Calculated properties

With HSE06, we obtain for C2 Co1 Fe1 Ni4 Zn2 (I4/mmm) an electronic DOS in a window of about ±0.2 eV centered on the Fermi energy of 0.243 states/eV per atom, a Voigt–Reuss–Hill shear modulus of 103.8 GPa, an isotropic Young's modulus in the Voigt–Reuss–Hill (VRH) scheme of 269.9 GPa, an elastic tensor component C$_{11}$ of 314.9 GPa, an elastic tensor component C$_{12}$ of 211.2 GPa and an elastic tensor component C$_{13}$ of 118.3 GPa. With LDA, we obtain for the (0001) face of In2 Pd4 Ti3 (P$\bar{3}$m1) (d$_{slab}$ = 8.5 Å) an electronic DOS in a window of about ±0.2 eV centered on the Fermi energy of 0.885 states/eV per atom. With G0W0@r2SCAN, we obtain for Ca1 O5 Ti2 (Cmcm) a computed difference between the direct and fundamental G0W0 band gaps without excitonic effects of 0.07 eV. With r2SCAN, we obtain for Sr2AuN (R-3m) a lowest zone-centre optic mode frequency (negative when imaginary) of 62.44 cm-1.